DFT results

r2SCAN+rVV10 run on calcium lanthanum yttrium selenide CaLa2YSe4 [P2/m, #10] finished: V/N = 26.2 Å³/atom